crystal & space group & theory & remark & result \\
\hline
CoO(OH) & Pca21, #29 & r²SCAN+rVV10 & - & cell volume (16 atoms) 108.3 Å³ \\
W3Au & Fm-3m & r2SCAN & - & volume of the unit cell (16 atoms) 261.7 Å³ \\
Sc5Bi2 & Cmcm, #63 & r²SCAN+rVV10 & - & unit cell volume (Z = 4) 681.8 Å³ \\
Mg2SeTe & R-3m, #166 & PET-OMAD-S (machine-learned potential) & - & unit-cell volume (hexagonal axes) 274.9 Å³; number of formula units Z 3; volume per atom 22.91 Å³ \\
HF3 & P21/m, #11 & LDA & doubtful: it relaxed to a cell whose proportions differ from the given one's by over 8% & volume of the unit cell 73.64 Å³; number of formula units Z 2; volume per atom 9.204 Å³ \\
Li2NbVSe4 & P-6m2 & r2SCAN & - & cell volume (Z = 1) 141.5 Å³; volume per atom 17.68 Å³ \\
SnSi4GeC6 & Cm, #8 & GFN1-xTB (tight binding) & - & cell volume V (24 atoms) 280.7 Å³ \\
PbSrTi2O6 & I-42m, #121 & r2SCAN & - & conventional cell volume (20 atoms) 241.1 Å³; volume per atom 12.05 Å³ \\
HfFe6Ge6-type LuMn6Sn6 & - & PBE & - & cell volume (13 atoms) 229.1 Å³; volume per atom 17.62 Å³ \\
Ag2ScF5 & Immm, #71 & PBEsol & - & unit cell volume 227.6 Å³; number of atoms in the cell 16 \\
NiPt2Cu5 & Pmmm & r2SCAN & - & unit cell volume (8 atoms) 100.1 Å³; volume per atom 12.51 Å³ \\
WO3 & R3 & r²SCAN+U & - & conventional cell volume (hexagonal axes, 48 atoms) 814.1 Å³ \\
Ba2Sb2Te & I4/mmm, #139 & r²SCAN+rVV10 & - & cell volume 364.3 Å³; number of formula units Z 2; volume per atom 36.43 Å³ \\
Ti2ZnPb & P4/mmm & r2SCAN & - & volume of the unit cell 70.88 Å³; number of formula units Z 1 \\
NbVCN & Pmm2, #25 & PET-OMat-S (machine-learned potential) & - & unit-cell volume (Z = 1) 40.73 Å³ \\
Ti5Co4Al & P4/mmm, #123 & PBEsol & - & conventional cell volume 133.2 Å³; number of formula units Z 1 \\